compound; symmetry; functional; remark; result
AgCoTe4; P2_1/c; PET-OMat-S (machine-learned potential); -; "unit cell volume 296.6 Å³; number of atoms in the cell 12"
Hf3ON3Cl; R-3m; r²SCAN; -; "volume of the unit cell (hexagonal axes) 669.1 Å³; number of formula units Z 6; volume per atom 13.94 Å³"
Be3Cd2S4Te; R3m; GGA-PBE; -; "cell volume (hexagonal axes) 608.1 Å³; number of formula units Z 3"
AsGa2In2P3; Cc; PET-OMAD-S (machine-learned potential); -; "volume of the unit cell (32 atoms) 747.7 Å³; volume per atom 23.36 Å³"
F6MgSi; P312; r²SCAN; -; "conventional cell volume 253.9 Å³; number of atoms in the cell 24"
TaAl2W6Ti3; Imm2; GGA-PBEsol; -; "unit cell volume 377.1 Å³; number of atoms in the cell 24"
Co3S4; Fd-3m; BLYP; -; cell volume (56 atoms) 882.6 Å³
PtS3SnTe; Cm; rVV10; doubtful: it relaxed to a cell whose proportions differ from the given one's by over 8%; "unit cell volume 277.9 Å³; number of formula units Z 2"
Ca2LaO6Ta; Pc; HSE06; -; "cell volume 272.8 Å³; number of atoms in the cell 20; volume per atom 13.64 Å³"
NiSb2; Pnnm; PET-MAD-S 1.6 (machine-learned potential); -; volume of the conventional unit cell (6 atoms) 127.1 Å³
PbO2; Pnnm; HSE06; -; "unit cell volume 83.18 Å³; number of formula units Z 2"
Cs3GaWO6; P2/m; r²SCAN; -; volume of the unit cell (44 atoms) 973.7 Å³
Cl3NTm2; C2/m; r2SCAN+rVV10; -; "unit cell volume (Z = 4) 508.1 Å³; volume per atom 21.17 Å³"
AlGa4InS5Se; Cm; HSE06+D3; -; "unit cell volume 563.2 Å³; number of formula units Z 2"
CSi2; I-4m2; GGA-PBEsol; -; "cell volume V 154.4 Å³; number of formula units Z 4; volume per atom 12.87 Å³"
GaInSe2; Pmn2_1; PET-OMAD-S (machine-learned potential); -; cell volume V (8 atoms) 192.4 Å³